Calculated properties

At the r2SCAN with spin–orbit coupling level, holes in MgTiTeO6 (P-31c) (remark: The holes are so heavy that they may hop rather than move in bands, which the calculation assumes) shows a highest power factor over relaxation time (300 K) of 30 ×10¹⁰ W/(m K² s), a highest power factor over relaxation time (600 K) of 36 ×10¹⁰ W/(m K² s) and a highest power factor over relaxation time (900 K) of 36 ×10¹⁰ W/(m K² s). At the AM05 level, AsCd₄I₂Sb (I-4) shows a computed band gap of 0.6 eV.